Computed values

When Sr2SnSiGe (Pm) is calculated with GGA-PBEsol, the unit cell volume is 133.4 Å³ and the number of formula units Z is 1.

When Be16PbGe8Si7P32 (I-4) is calculated with r²SCANh, the unit cell volume is 2205 Å³ and the number of formula units Z is 2.

We ran GFN1-xTB (tight binding) on SnSi5N8 (Pm) and found that its unit cell volume is 161.9 Å³ and its number of formula units Z is 1.

When Hf5C2N3 (R-3m) is calculated with r²SCAN, the unit cell volume (hexagonal axes) is 356.5 Å³ and the number of formula units Z is 3.

We ran HSE on CsCuO2 (Cmcm) and found that its unit cell volume is 353.4 Å³, its number of atoms in the cell is 16 and its volume per atom is 22.09 Å³.

When TiTa5NiPt (Pmm2) is calculated with r²SCAN, the unit cell volume (8 atoms) is 132.0 Å³ and the volume per atom is 16.50 Å³.

We ran rVV10 on TiPtSe4 (P2/m) and found that its unit cell volume (Z = 1) is 136.2 Å³ and its volume per atom is 22.69 Å³.

We ran PET-OMat-S (machine-learned potential) on Pd4Pt4Si3Ge (I4mm) and found that its unit cell volume (24 atoms) is 373.4 Å³.

When AgIn5S4Se4 (P-42m) is calculated with HSE, the unit cell volume is 391.3 Å³ and the number of atoms in the cell is 14.

We ran r²SCAN on Ag2Nb2SeS5 (Cm) and found that its unit cell volume is 379.3 Å³ and its number of atoms in the cell is 20.

When CoNiCu4 (P4/mmm) is calculated with r²SCAN+rVV10, the unit cell volume (Z = 1) is 66.18 Å³.

We ran vdW-DF-cx on CuGeBr3 (R-3c) and found that its unit cell volume (hexagonal axes) is 797.4 Å³, its number of formula units Z is 6 and its volume per atom is 26.58 Å³.

When titanite-type CaSi2O5 is calculated with HSE06+D3, the unit cell volume is 313.9 Å³, the number of formula units Z is 4 and the volume per atom is 9.810 Å³.

We ran r²SCAN+SOC on AgAuIn2Bi2 (F222) and found that its unit cell volume (Z = 4) is 604.0 Å³ and its volume per atom is 25.17 Å³.

We ran GGA-PBEsol on SbAs (R3m) and found that its unit cell volume (hexagonal axes) is 149.4 Å³, its number of atoms in the cell is 6 and its volume per atom is 24.89 Å³.

We ran r²SCAN on HfSi2C3 (Imm2) and found that its unit cell volume is 144.2 Å³, its number of atoms in the cell is 12 and its volume per atom is 12.01 Å³.

When ZrFeB4 (Pbam) is calculated with r²SCAN, the unit cell volume is 211.4 Å³ and the number of formula units Z is 4.

When TlInSn2Bi2 (Pm) is calculated with PET-OMat-S (machine-learned potential), the unit cell volume is 181.6 Å³ and the number of atoms in the cell is 6.

When Sc4P3S (Cmmm) is calculated with r²SCAN, the unit cell volume (16 atoms) is 296.3 Å³.

When CaCdF4 (P4/mmm) is calculated with r²SCAN, the unit cell volume (Z = 1) is 79.38 Å³ and the volume per atom is 13.23 Å³.

We ran r²SCAN on SrNbWO6 (P2_12_12_1) and found that its unit cell volume (36 atoms) is 472.3 Å³ and its volume per atom is 13.12 Å³.

We ran SevenNet-l3i5 (machine-learned potential) on Cd2Be2SeTe3 (P3m1) and found that its unit cell volume (8 atoms) is 223.8 Å³.

When zinc blende gallium phosphide is calculated with r²SCAN, the unit cell volume is 162.1 Å³ and the number of formula units Z is 4.

When FeAl6Ge2 (P-62m) is calculated with r²SCAN, the unit cell volume (9 atoms) is 142.1 Å³.